* TlRhLa [P6̄2m]: r2SCAN resistivity times mean free path along worst axis 23.2 ×10⁻¹⁶ Ω m²
* Al₂AuCuO₄ [P6̄m2], temperature: 300: Boltzmann equation in PET-MAD, on a structure that the potential relaxed and DFT didn't share of the lattice thermal conductivity that is tunnelling between modes at 300 K by the Boltzmann equation in a learned potential 0.53 %, share of the heat-carrying phonons' scattering that is by four-phonon collisions at 300 K by the Boltzmann equation in a learned potential 6.3 %, free path beyond which half of the heat is carried at 300 K by the Boltzmann equation in a learned potential 42.6 nm, lattice thermal conductivity along a at 300 K by the Boltzmann equation in a learned potential 41.07 W/(m K), lattice thermal conductivity along b at 300 K by the Boltzmann equation in a learned potential 41.07 W/(m K), lattice thermal conductivity along c at 300 K by the Boltzmann equation in a learned potential 23.68 W/(m K)
* a-HfO₂/crystalline Zr₃HfN₄ interface, with 7 interfacial O atoms per nm²: r2SCAN with HSE06 band edges (remark: a learned potential made the glass; doubtful) hole barrier 3.329 eV
* CrBaLi₂O₄ [I4̄2m]: PBEsol (remark: without LO-TO splitting) highest zone-center phonon frequency 712 cm⁻¹
* Sn₂Te₂Se [Pnma]: r2SCAN+rVV10 density 6.25 g/cm³, energy above competing phases 35 meV/atom, cohesive energy 3.20 eV/atom
* Ruddlesden-Popper Hf₂Sr₃O₇ [Cmc2₁]: r2SCAN volume 14.6 Å³ per atom
* NaLiTe [Pnma]: DD-RSH-CAM with spin-orbit coupling computed excess of the least direct gap over the band gap by DD-RSH-CAM 0.00 eV
* PtIrCu2Al2 [Fmm2]: LDA volume 13.8 Å³ per atom